Computed values

Lu2(CN2)3 (R-3c), He interstitial defect (He(i))
functional: r2SCAN
binding energy of a single interstitial He atom: -0.09 eV
ΔV on adding one He atom: 1.8 Å^3
net spin moment change of the simulation cell after inserting one helium atom: 0.00 Bohr magnetons